Calculated properties

sodium lanthanum disulfide in Fd-3m, temperature: 1200 by PET-MAD, by classical dynamics -> mean linear thermal expansion from 300 K to 1200 K in dynamics under a universal potential 20.5 10⁻⁶/K